First-principles data

compound & symmetry & system & theory & result \\
\hline
Cd6BeCoCr16S32 & Pmm2 & - & r²SCAN & formation energy per atom -1.01 eV atom⁻¹ \\
Au6In5 & C2/m & -4.5% uniaxial strain along [100] & SevenNet-l3i5 (machine-learned potential) & mean atomic volume 22.1 Å³ per atom \\
PbMn2F6 & P-31m & spins ferromagnetic & PBEsol & formation energy per atom -2.28 eV atom⁻¹ \\
Si-I & - & germanium–copper defect pair (Ge_Si–Cu_i) & HSE06 & defect magnetic moment μ in the q = +1 state 0 Bohr magnetons; defect magnetic moment μ in the q = 0 state 1 Bohr magnetons \\